Calculated properties

At the DFT-r2SCAN level, HgCr2Se4 (Fd-3m) shows a volume of 22.7 Å³/atom.

According to MACE-MPA-0+D3(BJ) (machine-learned potential), MgLa₂TiO₆ (P2₁/c, #14) (uniaxially strained by +3% along [100], zero transverse strain) has an energy relative to the unstrained cell of 9.767 meV/atom and a uniaxial stress, positive in tension of 8.390 GPa.

At the PET-OMat-S+D3(BJ) (machine-learned potential) level, YScGa2N4 (P4mm) shows a lowest optical phonon at the zone centre (negative if imaginary) of -233.4 cm⁻¹.

At the DFT-PBE level, CrZn (P4/mmm, #123) shows a density of 6.98 g/cm³, an energy above competing phases of 115 meV/atom, a cohesive energy of 2.50 eV/atom and a states at Fermi level of 0.37 per eV per atom.